DFT results

HfZrO4 (Pc), La on Zr's site next to Si on Hf's site, an ordered alloy by HSE06 → (0/-) level relative to the valence band maximum 0.94 eV, (0/-) level's depth below the conduction band minimum 4.64 eV
Cr4MnZnSe8 (F-43m) by r2SCAN and HSE06 → effective e_33 along the optimum direction 0.04 C/m², largest longitudinal piezoelectric charge coefficient 0.4 pC/N, largest piezoelectric shear constant d 0.8 pC/N, absolute value of the hydrostatic piezoelectric modulus d_h 0.0 pC/N, maximum longitudinal piezoelectric voltage coefficient g_33* 4.6 mV m/N, maximum k_t² 0.0 %
MnH2Se2 (C2/m) by r2SCAN+rVV10 → m(Mn) 3.22 μB, m(Se) -0.14 μB
Tl2Sc7N6 (P63/mmc) by r2SCAN+rVV10 → cell volume per atom 14 Å³/atom
MnP2O6 (C2/c) by r2SCAN+U shifted to the HSE06 gap → direct absorption onset at α = 1 μm⁻¹ 6.39 eV, calculated excess of the optical onset over the energy gap 0.64 eV, direct absorption onset at α = 10 μm⁻¹ 8.31 eV, α_direct at λ = 589 nm 0.00 per μm, η_max of an ideal 0.5 μm thick solar cell (direct transitions only) 0.0 %
distorted antiperovskite Ca3AsN by r2SCAN with spin–orbit coupling → intrinsic electrical conductivity in the a direction divided by the relaxation time at 600 K 2.5e-05 ×10¹⁸ per Ω m s, intrinsic electrical conductivity in the a direction divided by the relaxation time at 900 K 0.0029 ×10¹⁸ per Ω m s, intrinsic b-axis conductivity normalised by the relaxation time τ at 600 K 2.8e-05 ×10¹⁸ per Ω m s, intrinsic b-axis conductivity normalised by the relaxation time τ at 900 K 0.0031 ×10¹⁸ per Ω m s, undoped electrical conductivity over relaxation time along the c axis at 600 K 2.3e-05 ×10¹⁸ per Ω m s, undoped electrical conductivity over relaxation time along the c axis at 900 K 0.0027 ×10¹⁸ per Ω m s
In12P10S3 (Cc) by AMSET (on r2SCAN's bands) → electron mobility in the cell 854.7 cm2/V·s, hole drift mobility in the PV cell 31.5 cm2/V·s
Co2Pt2IrAl (P4mm) by MACE-MPA-0 (machine-learned potential) → lowest Γ-point phonon frequency excluding acoustic modes (imaginary reported as negative) 69.89 cm-1
NaRb2I3 (Immm) by r2SCAN+rVV10 → mean atoms-in-molecules (AIM) charge on Rb 0.81 e, mean atoms-in-molecules (AIM) charge on Na 0.88 e, mean atoms-in-molecules (AIM) charge on I -0.84 e
CuTi2C (P6_3/mmc) by r2SCAN → calculated band-gap energy 0.0 eV
melt-quenched amorphous Ga40O60 (at.%), oxygen-site hydrogen (H(O)) by HSE06 (remark: this method missed its lab check; a learned potential made the glass) → σ of the vertical level E − E_V over sites, q = 0 → +1 0.27 eV, σ of the vertical level E − E_V over sites, q = -1 → 0 0.49 eV
Ni4EuCa3Ge3 (Cmcm) by PBE+U → cell volume per atom 20 Å³/atom